DFT results

α-ZrNI by CHGNet 0.3.0+D3(BJ) (machine-learned potential) -> unit cell volume (6 atoms) 144.5 Å³